First-principles data

HfS3 on PbI2
functional: HSE06 with r²SCAN's spin-orbit shift
calculated E_g(PbI2): 2.54 eV
calculated E_g(HfS3): 1.94 eV